Simulation summary

When the P_Si–V_Hf center in zircon-type hafnium(IV) silicate is calculated with PBE0 (remark: the host may rearrange around P_Si–v_Hf(+2); the host may rearrange around P_Si–v_Hf(+1); P_Si–v_Hf can rearrange into a lower defect), the transition level above valence band (+2/+1) is 1.14 eV.

When Mg on Li's site in LiCuO [I4/mmm] is calculated with r2SCAN with HSE06 band edges, the transition level above valence band (+1/0) is 2.13 eV and the transition level below conduction band (+1/0) is 0.16 eV.

We ran HSE06 on a V_Nb center in Nb₃AgO₈ [Ibam, no. 72] (Wyckoff position 8j (0.25, 0.23, 0)) and found that its transition level above valence band (-1/-3) is 1.46 eV, its transition level below conduction band (-1/-3) is 1.58 eV, its transition level above valence band (-3/-5) is 1.60 eV and its transition level below conduction band (-3/-5) is 1.44 eV.

When interstitial F in AgSbF6 [Ia-3] is calculated with DD-RSH-CAM (remark: further charges may be stable; From another starting structure this defect rearranged the whole cell, so a lower form exists, its energies are upper limits, and its levels may be wrong), the transition level above valence band (0/-1) is 2.78 eV and the transition level below conduction band (0/-1) is 4.55 eV.

We ran HSE06 on a V_Ag center in AgK₂As₃Se₆ [P2₁/c, no. 14] (remark: further charges may be stable) and found that its transition level above valence band (0/-1) is 0.46 eV and its transition level below conduction band (0/-1) is 1.68 eV.

We ran HSE06 on Hf on Al's site next to Y on Al's site in wurtzite AlN [P63mc] and found that its transition level above valence band (+1/0) is 4.54 eV, its transition level below conduction band (+1/0) is 1.06 eV, its transition level above valence band (0/-1) is 5.17 eV and its transition level below conduction band (0/-1) is 0.43 eV.

When Ni on Mg's site in clinoenstatite (MgSiO3) [P21/c] (site 4e at 0.25 0.65 0.47) is calculated with r2SCAN with HSE06 band edges (remark: further charges may be stable), the transition level above valence band (+2/+1) is 0.29 eV, the transition level below conduction band (+2/+1) is 6.44 eV, the transition level above valence band (+1/0) is 1.23 eV, the transition level below conduction band (+1/0) is 5.49 eV, the transition level above valence band (0/-2) is 6.33 eV and the transition level below conduction band (0/-2) is 0.39 eV.

We ran HSE06 on the Ca_Hf–Y_Hf center in monoclinic hafnium(IV) oxide [P2₁/c, no. 14] (remark: the host may rearrange around Ca_Hf–Y_Hf(-1)) and found that its transition level above valence band (-1/-3) is 1.65 eV and its transition level below conduction band (-1/-3) is 4.03 eV.